DFT results

Within r2SCAN, AuScSr [#129] is found to have a unit cell volume (6 atoms) of 171.5 Å³ and a volume per atom of 28.59 Å³.
Within r2SCAN+D3(BJ), AlIn$_{2}$As$_{3}$ [#5] is found to have a unit cell volume of 625.4 Å³ and a number of atoms in the cell of 24.
MoHf$_{4}$Si$_{3}$C$_{8}$ [#156] was studied in PBEsol, where its volume of the unit cell equals 211.7 Å³, its number of atoms in the cell equals 16 and its volume per atom equals 13.23 Å³.
Within WC, Ta$_{2}$K$_{2}$SeS$_{3}$ [#156] is found to have a unit cell volume (8 atoms) of 160.6 Å³.
Zn$_{2}$Pt$_{3}$La [#191] was studied in HSE06, where its unit-cell volume (Z = 1) equals 108.4 Å³ and its volume per atom equals 18.07 Å³.
Al$_{5}$P$_{4}$As [#119] was studied in PET-OMat-S (machine-learned potential), where its cell volume V equals 427.7 Å³ and its number of formula units Z equals 2.
Within PBEsol, PbPd [#194] is found to have a unit cell volume (Z = 2) of 85.92 Å³.
Pb$_{2}$Zn$_{2}$Ba$_{3}$Si$_{2}$ [#8] was studied in BEEF-vdW, where its volume of the conventional unit cell (18 atoms) equals 569.4 Å³ and its volume per atom equals 31.64 Å³.
Within PBEsol, ErH3O3 [P63/m] (remark: not the ground state) is found to have a unit cell volume (Z = 2) of 115.9 Å³.
In$_{2}$CdSiO$_{6}$ [#187] was studied in PBE+D3(BJ), where its volume of the unit cell equals 128.8 Å³ and its number of formula units Z equals 1.
Be$_{2}$CsSbF$_{8}$ [#147] was studied in rev-vdW-DF2, where its unit-cell volume equals 199.9 Å³ and its number of formula units Z equals 1.
Al$_{4}$CoSc$_{3}$ [#229] was studied in LDA, where its unit cell volume (Z = 2) equals 264.1 Å³.
Within r2SCAN, Pd2PtGe2 [Cmc21] is found to have a unit cell volume (Z = 4) of 317.3 Å³.
Ca2SeI2 [P-3m1] was studied in r2SCAN+rVV10, where its unit cell volume (5 atoms) equals 169.4 Å³.
FeNi3AgAl3 [P4mm] was studied in PBE, where its volume of the conventional unit cell (Z = 1) equals 100.4 Å³.
Within r2SCAN, RhMgCaGe$_{2}$ [#119] is found to have a unit-cell volume of 190.0 Å³ and a number of formula units Z of 2.
Within TM, NaF$_{2}$H [#194] is found to have a unit cell volume (Z = 2) of 91.36 Å³.
TiGe [#216] was studied in PBEsol, where its unit cell volume (Z = 4) equals 191.2 Å³.
Within r2SCAN, Bi$_{12}$SiO$_{20}$ [#197] is found to have a unit cell volume of 1092 Å³, a number of atoms in the cell of 66 and a volume per atom of 16.55 Å³.
Within PBE, LiF$_{2}$H [#166] is found to have a conventional cell volume (hexagonal axes) of 106.4 Å³ and a number of formula units Z of 3.
ZnSn$_{2}$PbSeS$_{3}$ [#8] was studied in HSE06, where its unit-cell volume (16 atoms) equals 420.4 Å³ and its volume per atom equals 26.28 Å³.
CaNa$_{2}$NI [#123] was studied in PET-MAD-S 1.6 (machine-learned potential), where its cell volume (5 atoms) equals 112.8 Å³.
CsC$_{8}$P [#2] was studied in r2SCAN+rVV10, where its unit cell volume equals 286.6 Å³ and its number of atoms in the cell equals 20.
Within r2SCAN+rVV10, Sc3TiMnP5 [P63/mmc] is found to have a unit cell volume of 684.8 Å³, a number of atoms in the cell of 40 and a volume per atom of 17.12 Å³.
SnAg$_{2}$Se$_{2}$Te [#36] was studied in PBEsol, where its cell volume V (24 atoms) equals 688.5 Å³.
Zn$_{2}$Ag$_{9}$Sr [#141] was studied in PBEsol, where its conventional cell volume (Z = 4) equals 881.3 Å³.
Sn$_{3}$P$_{2}$S$_{3}$ [#189] was studied in PBEsol, where its unit cell volume equals 166.6 Å³ and its number of formula units Z equals 1.
Within r2SCAN, In$_{2}$Ca$_{3}$O$_{6}$ [#55] is found to have a volume of the unit cell of 585.2 Å³, a number of formula units Z of 4 and a volume per atom of 13.30 Å³.
PtNbS$_{3}$Se [#6] was studied in r2SCAN+D3(BJ), where its volume of the unit cell (6 atoms) equals 116.3 Å³.
Within MACE-MPA-0 (machine-learned potential), Sc4In2C [I4/mmm] is found to have a unit-cell volume (Z = 2) of 301.9 Å³.
TiZr$_{3}$HfO$_{10}$ [#160] was studied in SevenNet-0 (machine-learned potential), where its cell volume (hexagonal axes) equals 490.6 Å³ and its number of formula units Z equals 3.
Ta$_{8}$FeZn$_{7}$O$_{28}$ [#1] was studied in r2SCAN, where its unit cell volume equals 549.1 Å³ and its number of formula units Z equals 1.